Calculated properties

DFT (PBEsol) predicts that perovskite YTiO3 has a magnetic moment of 0.99 μB/formula unit.
r²SCAN+rVV10 predicts that RbZnSb (P6_3/mmc) has a magnetic moment of 0.00 μB/formula unit.
optB88-vdW gives zircon-type cerium orthovanadate a magnetic moment of 1.00 μB/formula unit.
revTPSS gives LaV2Al20 (Fd-3m) a magnetic moment of 0.00 μB/formula unit.
DFT (r2SCAN) predicts that Y6As5 (C2/m) has a magnetic moment of 0.00 μB/formula unit.
DFT (PBE) predicts that NbPt3 (P6_3/mmc) has a magnetic moment of 0.00 μB/formula unit.
r²SCAN+rVV10 gives mercuric telluride (Pnma) a magnetic moment of 0.00 μB/formula unit.
DFT (PBEsol) predicts that Nb2W3Co4 (P-3m1) (remark: doubtful: this method may have relaxed the cell to another structure than the given one; another spin order may be lower) has a magnetic moment of 2.04 μB/formula unit.
DFT (r2SCAN) predicts that ScV2O4 (I4_1/amd) has a magnetic moment of 0.00 μB/formula unit.
DFT (r2SCAN) predicts that V4C (I4_1/amd) has a magnetic moment of 0.00 μB/formula unit.
r²SCAN+rVV10 predicts that δ-Ti3Hg has a magnetic moment of 4.1 μB/formula unit.
DFT (r2SCAN) gives V2MoCo9 (R3m) a magnetic moment of 4.81 μB/formula unit.
WC predicts that CoNi2Cu3 (P3m1) (remark: another spin order may be lower) has a magnetic moment of 2.37 μB/formula unit.
DFT (r2SCAN) predicts that MnCo5Al6 (P4/mmm) has a magnetic moment of 1.95 μB/formula unit.
DFT (r2SCAN) predicts that monoclinic gallium sesquisulfide has a magnetic moment of 0.00 μB/formula unit.
r²SCAN+rVV10 gives TbBi2O4I (P4/mmm) (remark: 4f moments left out) a magnetic moment of 0.00 μB/formula unit.
DFT (PBE) predicts that V8NiAg2Cu (P4/mmm) has a magnetic moment of 0.00 μB/formula unit.
r²SCAN+U gives InNpCl5 (C2/c) a magnetic moment of 3.00 μB/formula unit.
DFT (r2SCAN) gives Fe2PdSn (P3m1) (remark: the magnetic order is undecided) a magnetic moment of 5.51 μB/formula unit.
r²SCAN+rVV10 predicts that Ho4AlSe2 (Cmcm) (remark: 4f moments left out) has a magnetic moment of 0.00 μB/formula unit.
r²SCAN+U predicts that LiFe(SeO4)Cl (P2_1/m) has a magnetic moment of 0.00 μB/formula unit.
DFT (PBE) predicts that CoNiSi (P-62m) has a magnetic moment of 0.59 μB/formula unit.
DFT (r2SCAN) predicts that Sr5Bi3O12 (P-1) has a magnetic moment of 0.00 μB/formula unit.
vdW-DF-cx gives ZrSn2 (Fddd) a magnetic moment of 0.00 μB/formula unit.